First-principles data

When ordered Mg0.375Cd0.625Se2 [P1] (temperature: 600, bands: hse06, carriers: holes, doping: 19) is calculated with AMSET without the carriers' screening of phonons (r2SCAN's bands fitted to HSE06's, with spin-orbit coupling), the p-type Seebeck coefficient S (10¹⁹ cm⁻³, 600 K, AMSET) is 460 uV/K, the maximum p-type power factor at 600 K from AMSET is 15.4 μW/(cm K²), the peak thermoelectric power factor (PF) for holes along the most favorable axis calculated with AMSET at 600 K is 18.9 μW/(cm K²), the best-to-worst-axis S²σ ratio at 600 K from AMSET, at the hole concentration that maximises the best-axis S²σ is 1.4 and the p-type zT_max at 600 K for an assumed κ_lat is 0.68.